Simulation summary

At the SOGGA11-X level, tetragonal Au3CuCl4 (space group I-42m) shows a calculated band gap Eg of 2.9 eV. At the DFT (r2SCAN) level, rhombohedral La3Cu3BiSb3 (space group R3c) (temperature: 300) shows a r2SCAN-BTE phonon thermal conductivity at 300 K, maximised over all directions of 2.43 W m⁻¹ K⁻¹, a r2SCAN-BTE orientationally averaged lattice thermal conductivity at 300 K in the isotopically pure limit of 2.24 W m⁻¹ K⁻¹, a four-phonon scattering fraction for heat-carrying modes at 300 K from the Boltzmann transport equation with r2SCAN of 5.8 %, a mean free path above which phonons carry half of the heat at 300 K (Boltzmann transport, r²SCAN) of 28.5 nm, a lattice thermal conductivity along the a axis at 300 K from the Boltzmann transport equation with r2SCAN of 2.13 W m⁻¹ K⁻¹ and a κ_lat,b (300 K, BTE, r2SCAN) of 2.13 W m⁻¹ K⁻¹. At the DFT (r2SCAN) level, orthorhombic Ta6WMo5 (space group Immm) shows a per-atom electron population of the occupied Ta(5d) states of 3.9, a band center ε_5d − EF of occupied Ta states of -2.06 eV, a per-atom electron population of the occupied W(5d) states of 5.0, a band center ε_5d − EF of occupied W states of -2.02 eV, a per-atom electron population of the occupied Mo(4d) states of 5.3 and a band center ε_4d − EF of occupied Mo states of -1.97 eV. At the DFT (r2SCAN) level, orthorhombic ruthenium monosilicide (space group Immm) shows a bare conduction-electron plasma energy Ep of 4.19 eV, a lowest bare plasma energy over all polarisations of 2.35 eV, a solar absorptivity of the opaque material of 52 % and an interband ε2 averaged over 800–2500 nm of 13. According to r²SCAN+rVV10, AgMn2InTe4 (space group I-42m) has a mean atomic volume of 32 Å3/atom. At the r²SCAN+rVV10 level, the hexagonal C (0001)/cubic CdSe (110) interface (remark: this method failed a lab check: work of separation) shows a work of separation W_sep of 0.22 J/m^2. According to DFT (r2SCAN), trigonal CrMnGaC (space group P-3m1) has a Cr 3d partial density of states at the Fermi level per eV per Cr atom of 0.70, a Mn 3d partial density of states at the Fermi level per eV per Mn atom of 0.60, a Ga 4s partial density of states at the Fermi level per eV per Ga atom of 0.017, a Ga 4p partial density of states at the Fermi level per eV per Ga atom of 0.096 and a C 2p partial density of states at the Fermi level per eV per C atom of 0.094. At the hybrid DFT (HSE06) level, the (010) surface of DyP5 (space group P21/m) (ending in DyP over P, from the bulk band edges) (remark: 4f levels left out) shows a valence band maximum below the vacuum level of 4.7 eV. According to DFT (r2SCAN), orthorhombic SrRu2Ga5 (space group Immm) has a CIELAB lightness L* of 79, a CIELAB red-green coordinate a* of 0.00, a CIELAB yellow-blue coordinate b* of 7 and a C* value in CIELAB color space of 7. At the DFT (r2SCAN) level, rhombohedral Sm2Co5Ga2 (space group R-3m) shows a NN Co–Ga separation of 2.45 Å, a shortest Co–Co distance of 2.46 Å, a NN Sm–Co separation of 2.91 Å and a NN Sm–Ga separation of 3.02 Å. At the DFT (r2SCAN) level, orthorhombic Rb2K2Au2O (space group Immm) shows a mean atomic volume of 32 Å3/atom. According to DFT-PBEsol, orthorhombic LaFeCo (space group Imma) (remark: doubtful: it relaxed to a cell whose proportions differ from the given one's by over 8%) has a net magnetization of 0.7 μB per atom. At the r²SCAN+rVV10 level, BaSrAuN (space group Cmcm) (at 300 K) shows a cutoff frequency for 50% of the phonon heat transport of 83 1/cm and a cutoff frequency for 90% of the phonon heat transport of 255 1/cm. At the HSE06 + SOC level, holes in the valence band of monoclinic GeIrTe (space group P2_1/c) shows a thermoelectric power (TEP) at 600 K with doping of 1e+18 per cubic centimetre of 631 uV/K, a thermoelectric power (TEP) at 600 K with doping of 1e+19 per cubic centimetre of 434 uV/K, a thermoelectric power (TEP) at 600 K with doping of 1e+20 per cubic centimetre of 245 uV/K and a thermoelectric power (TEP) at 600 K with doping of 1e+21 per cubic centimetre of 102 uV/K. According to r²SCAN + SOC, Fe2Pd6Au (space group C2/m) has a MAE density of 0.21 MJ/m³, an anisotropy energy E_ani of 0.086 meV per magnetic atom, a μ₀H_K of 0.70 T, a magnetic hardness parameter κ of 0.69, a theoretical limit of the magnetic energy product (BH)_max of 109 kJ/m³ and a spin magnetization of 0.74 T. According to DFT (r2SCAN), the 99Ru Mössbauer parameters of tetragonal LiTa2Ru3 (space group P4/mmm) has a mean isomer shift δ with respect to metallic ruthenium of -0.05 mm/s.